With r2SCAN+U+rVV10, we obtain for Ni2SnO5 [C2/m] a magnetic moment per formula unit of 0.00 μB. With r2SCAN+rVV10, we obtain for CuTiHf [I4mm] a total magnetic moment of 0.00 μB/formula unit. Calculations on cubic RuSrO3 [Pm-3m] with WC (remark: doubtful) yield a magnetic moment of 1.58 μB/formula unit. Calculations on MgBa2N2 [I4/mmm] with r²SCAN yield a net magnetic moment of 0.00 μB/formula unit. With r²SCAN, we obtain for PbCdMg14 [P-3m1] a total spin moment per formula unit of 0.00 μB. With r²SCAN, we obtain for Rh5Sc2B2Te [P4/mbm] a total spin moment of 0.00 μB/formula unit. Calculations on Tl4(TeO3)3 [R3] with HSE yield a net magnetic moment of 0.00 μB per formula unit. Calculations on Cu3MoS4 [P-43m] with DFT-LDA yield a magnetic moment of 0.00 μB per formula unit. With GGA-PBEsol, we obtain for PtNi5Fe4 [Amm2] (remark: another spin order may be lower) a total spin moment of 13.80 μB/formula unit. Calculations on SnMn4Te2 [I4/mmm] with r2SCAN+rVV10 yield a magnetic moment of 0.00 μB/formula unit. Calculations on PdNiTe2Se2 [Pm] with r2SCAN+rVV10 yield a net moment per formula unit of 0.00 μB. With HSE, we obtain for VNi [I41/amd] a net magnetic moment of 1.80 μB/formula unit.